DFT results

When trigonal AgPtIrO$_{6}$ (P$\bar{3}$1c, No. 163) is calculated with r2SCAN (remark: without LO-TO splitting), the highest zone-center phonon frequency is 642 cm-1.
When MoN (P63/mmc) (-1.2% biaxial strain in the (11-20) plane) is calculated with PBEsol (remark: without LO-TO splitting), the highest zone-center phonon frequency is 639 cm-1.
We ran PBEsol on Al2GaInP4 (No. 115) (remark: without LO-TO splitting) and found that its highest zone-center phonon frequency is 452 cm-1.
When cubic V$_{6}$MnCo (Pm$\bar{3}$, No. 200) is calculated with SevenNet-l3i5 (machine-learned potential) (remark: without LO-TO splitting), the highest zone-center phonon frequency is 312 cm-1.